Computed values

cubic CuGaC₄P₄ [P4̄3m] by PET-OMAD-S (machine-learned potential) → ΔEf 1.26 eV/atom
La6As5Te [C2/m] by r2SCAN+rVV10 → ΔEf -1.87 eV/atom
Ir3AlCu2 [P4mm] by r2SCAN → ΔEf -0.21 eV/atom
C12H16O7 [P-1] by r2SCAN+rVV10 → ΔEf -0.43 eV/atom
Nb3Mn8Zn [Cm] by r2SCAN → ΔEf 0.00 eV/atom
tetragonal CoAl₂ [I4/mmm] by r2SCAN → ΔEf -0.39 eV/atom
orthorhombic FrPd₂Sb [Pmmn] by r2SCAN+rVV10 → ΔEf -0.46 eV/atom
orthorhombic La₂CuAu [Pmc2₁] by r2SCAN → ΔEf -0.52 eV/atom
La8Rh3Au3N [R-3m] by r2SCAN → ΔEf -0.83 eV/atom
trigonal Ge₃SiTe₅ [P3̄] by r2SCAN+rVV10 → ΔEf -0.07 eV/atom
Ca4AgZn [P4/mmm] by SG4 → ΔEf -0.14 eV/atom
monoclinic LiCoCrO₄ [C2/c] by r2SCAN+U → ΔEf -1.82 eV/atom
tetragonal CsSrBi [P4/nmm] by r2SCAN+rVV10 → ΔEf -0.91 eV/atom
Ag2HgSnTeS3 [Cm] by r2SCAN+rVV10 → ΔEf -0.24 eV/atom
rhombohedral CuSbTe₃ [R3m] by r2SCAN+D4 → ΔEf 0.00 eV/atom
tetragonal Y₂Ru₃RhSi₄ [P4̄m2] by r2SCAN → ΔEf -1.04 eV/atom